Calculated properties

[r2SCAN+rVV10] CuLaBaTe3 (P2_1/m): energy above hull = 32 meV/atom, cohesive energy = 4.51 eV/atom, density = 5.76 g/cm³, formation energy with spin-orbit coupling = -1.489 eV/atom
[r2SCAN+rVV10] Sn3Ag2Se4 (C2/m): energy above hull = 73 meV/atom, cohesive energy = 3.36 eV/atom, density = 6.64 g/cm³, formation energy with spin-orbit coupling = -0.289 eV/atom
[r2SCAN] Ba2O2H2ICl (P3m1): energy above hull = 25 meV/atom, cohesive energy = 4.31 eV/atom, density = 4.03 g/cm³, formation energy with spin-orbit coupling = -2.180 eV/atom
[r2SCAN] Bi2HoO4Cl (P4/mmm) (remark: 4f levels left out): energy above hull = 0.0 meV/atom, density = 8.53 g/cm³, formation energy with spin-orbit coupling = -2.166 eV/atom
[r2SCAN+rVV10] Cs6TlAs3 (P21/m): energy above hull = 0.0 meV/atom, cohesive energy = 2.17 eV/atom, density = 5.17 g/cm³, formation energy with spin-orbit coupling = -0.550 eV/atom
[r2SCAN] Mg3PbCs4F12 (R-3m): energy above hull = 0.0 meV/atom, cohesive energy = 4.38 eV/atom, density = 4.85 g/cm³, formation energy with spin-orbit coupling = -3.299 eV/atom
[r2SCAN] PdKFr2F6 (I4/mmm): energy above hull = 0.0 meV/atom, density = 5.95 g/cm³, formation energy with spin-orbit coupling = -2.468 eV/atom
[r2SCAN+U] NiScF5 (C2/c): energy above hull = 44 meV/atom, density = 3.69 g/cm³
[r2SCAN] sodium trititanate (P2_1/m): energy above hull = 8 meV/atom, cohesive energy = 6.03 eV/atom, density = 3.46 g/cm³ [experimental value: density 3.425 g/cm³ (298 K)]
[r2SCAN] HfAg2F7 (C2/c): energy above hull = 18 meV/atom, cohesive energy = 4.50 eV/atom, density = 7.35 g/cm³, formation energy with spin-orbit coupling = -2.669 eV/atom
[r2SCAN] SnMgP2O7 (P2_1/c): energy above hull = 36 meV/atom, cohesive energy = 5.26 eV/atom, density = 3.66 g/cm³, formation energy with spin-orbit coupling = -2.378 eV/atom
[r2SCAN] V5NaS8 (Cm): energy above hull = 14 meV/atom, cohesive energy = 4.68 eV/atom, density = 3.53 g/cm³
[r2SCAN+U+rVV10] SnMnSr2Cl8 (P2/m): energy above hull = 78 meV/atom, density = 3.04 g/cm³, formation energy with spin-orbit coupling = -2.044 eV/atom
[r2SCAN+U] Lu2CoS2O14Te2 (P-1): energy above hull = 0.0 meV/atom, density = 5.31 g/cm³, formation energy with spin-orbit coupling = -2.111 eV/atom
[r2SCAN+rVV10] PuCaI6 (R-3): energy above hull = 58 meV/atom, cohesive energy = 3.17 eV/atom, density = 5.21 g/cm³, formation energy with spin-orbit coupling = -1.343 eV/atom
[r2SCAN+rVV10] C22H18N4O2S2 (P-1): energy above hull = 194 meV/atom, cohesive energy = 5.15 eV/atom, density = 1.51 g/cm³
[r2SCAN] SrLaSi4N7 (P63mc): energy above hull = 115 meV/atom, cohesive energy = 5.80 eV/atom, density = 4.41 g/cm³
[r2SCAN] Cr4AlLiS8 (F-43m): energy above hull = 0.0 meV/atom, cohesive energy = 4.24 eV/atom, density = 3.30 g/cm³
[r2SCAN+rVV10] NpSc3Tl3Se8 (R-3m): energy above hull = 18 meV/atom, cohesive energy = 4.56 eV/atom, density = 6.46 g/cm³
[r2SCAN] ZnEuCsO3 (Cmcm): energy above hull = 17 meV/atom, cohesive energy = 4.31 eV/atom, density = 5.87 g/cm³
[r2SCAN] Rb2Zn2Si8O19 (C2): energy above hull = 1 meV/atom, cohesive energy = 5.88 eV/atom, density = 3.23 g/cm³
[r2SCAN+rVV10] C10H5BrCl2N2 (P2_1): energy above hull = 307 meV/atom, cohesive energy = 5.10 eV/atom, density = 1.97 g/cm³
[r2SCAN+rVV10] SrN2Br2 (C2/m): energy above hull = 49 meV/atom, cohesive energy = 4.32 eV/atom, density = 2.83 g/cm³
[r2SCAN] CdCaNa2F6 (P2_1/c): energy above hull = 49 meV/atom, cohesive energy = 4.21 eV/atom, density = 3.69 g/cm³
[r2SCAN+rVV10] AgTl2KCl4 (Imma): energy above hull = 56 meV/atom, cohesive energy = 3.05 eV/atom, density = 5.12 g/cm³, formation energy with spin-orbit coupling = -1.253 eV/atom
[r2SCAN] La3SbO3 (C2/m): energy above hull = 0.0 meV/atom, cohesive energy = 6.35 eV/atom, density = 6.26 g/cm³, formation energy with spin-orbit coupling = -3.090 eV/atom
[r2SCAN] Np2SrS5 (P2_1/c): energy above hull = 0.0 meV/atom, cohesive energy = 5.21 eV/atom, density = 6.56 g/cm³, formation energy with spin-orbit coupling = -2.040 eV/atom
[r2SCAN+rVV10] C5H10Cl2O2 (Cc): energy above hull = 173 meV/atom, cohesive energy = 4.10 eV/atom, density = 1.59 g/cm³
[r2SCAN] MgTl2SiS4 (I-42m): energy above hull = 35 meV/atom, cohesive energy = 3.71 eV/atom, density = 5.05 g/cm³, formation energy with spin-orbit coupling = -0.873 eV/atom
[r2SCAN] CsCe2P3O12 (R-3c): energy above hull = 0.0 meV/atom, cohesive energy = 5.85 eV/atom, density = 3.76 g/cm³
[r2SCAN] HgMg2F6 (P-31m): energy above hull = 35 meV/atom, cohesive energy = 4.08 eV/atom, density = 5.28 g/cm³, formation energy with spin-orbit coupling = -3.052 eV/atom
[r2SCAN] TlIF6 (R-3m): energy above hull = 61 meV/atom, cohesive energy = 2.79 eV/atom, density = 5.23 g/cm³, formation energy with spin-orbit coupling = -1.671 eV/atom